PET-MAD-S 1.6 (machine-learned potential) gives Ga<sub>2</sub>InPSb<sub>2</sub> (Cm, No. 8) a unit cell volume of 330.2 Å³, a number of formula units Z of 2 and a volume per atom of 27.52 Å³. DFT (r2SCAN) gives AlO<sub>2</sub>Pd (R-3m, No. 166) a volume of the conventional unit cell (hexagonal axes) of 124.3 Å³ and a number of atoms in the cell of 12. DFT (PBEsol) gives Cr<sub>2</sub>Ge<sub>4</sub>SeTe<sub>5</sub> (C2/m, No. 12) a unit cell volume of 563.6 Å³ and a number of formula units Z of 2. SevenNet-l3i5 (machine-learned potential) gives MgZn2O3 (Cm) a volume of the unit cell (24 atoms) of 296.5 Å³. PBE+D3(BJ) predicts that Nb<sub>3</sub>S<sub>7</sub>SeW (P3m1, No. 156) has a conventional cell volume (Z = 1) of 224.2 Å³. r2SCAN+rVV10 gives LiPaSe<sub>3</sub> (C2/c, No. 15) a unit-cell volume (Z = 8) of 1089 Å³ and a volume per atom of 27.22 Å³. rev-vdW-DF2 predicts that Ca2PbCl6 (P-31m) has a cell volume (9 atoms) of 258.2 Å³. N12 predicts that CdHg<sub>2</sub>SeTe<sub>3</sub>Zn (Pmm2, No. 25) has a unit cell volume of 253.8 Å³ and a number of formula units Z of 1. rev-vdW-DF2 predicts that HfSe<sub>5</sub> (Cmcm, No. 63) has a unit cell volume (24 atoms) of 622.3 Å³. DFT (PBEsol) predicts that Hf<sub>2</sub>Ru<sub>9</sub>Sc (R-3m, No. 166) has a volume of the conventional unit cell (hexagonal axes, 36 atoms) of 566.9 Å³. r2SCAN+rVV10 predicts that FO<sub>2</sub>TeTl (Cm, No. 8) has a volume of the conventional unit cell of 190.1 Å³ and a number of atoms in the cell of 10. PBE+D3(BJ) predicts that PtS<sub>4</sub>Se<sub>2</sub>Sn<sub>2</sub> (P3m1, No. 156) has a unit-cell volume of 195.0 Å³ and a number of atoms in the cell of 9.